Calculated properties

Formula	Symmetry	Method	Result
orthorhombic Sr-Zn-Ga compound Sr2ZnGa3	Pmm2, No. 25	optB88-vdW	unit cell volume 154.5 Å³; number of formula units Z 1; volume per atom 25.76 Å³
Mg2Zn3CdS2Se4	P1	r2SCAN	volume of the conventional unit cell 284.4 Å³; number of atoms in the cell 12; volume per atom 23.70 Å³